Computed values

Within r2SCAN, LiOsO3 [R-3c, no. 167] is found to have a magnitude of the O quadrupole coupling constant of 5.29 MHz and a max. NQR freq. (O) of 1.57 MHz. Within r2SCAN, BaLa2CoS5 [I4/mcm, no. 140] is found to have a magnitude of the La quadrupole coupling constant of 22.8 MHz, a max. NQR freq. (La) of 4.82 MHz, a Vzz at the Co nucleus of -4.11 ×10²¹ V/m², a Co quadrupolar asymmetry parameter ηQ of 0.00, a magnitude of the Co quadrupole coupling constant of 41.7 MHz and a max. NQR freq. (Co) of 8.95 MHz.